First-principles data

crystal & symmetry & functional & result \\
\hline
trigonal Sr$_{3}$Pd$_{6}$Bi$_{2}$Sb & P$\bar{3}$m1 & r2SCAN meta-GGA & Fermi-level density of states g(E$_{F}$) in the presence of SOC 0.35 per eV per atom \\
cubic Sr$_{4}$Pd & Pm$\bar{3}$m & r2SCAN meta-GGA & mean Bader effective charge Q$_{B}$ of Sr 0.62 e; mean Bader effective charge Q$_{B}$ of Pd -2.49 e \\
hexagonal YAg$_{2}$Al$_{3}$ & P6/mmm & r2SCAN meta-GGA & Al NQCC (absolute value) 1.29 MHz; highest Al NQR frequency 0.362 MHz \\
monoclinic Li$_{6}$Tl$_{3}$In & P2$_{1}$/m & r2SCAN meta-GGA & 5p-projected electron count per In site in the occupied bands 2.5; indium 5p band centre (filled states only, Fermi level at zero) -1.89 eV \\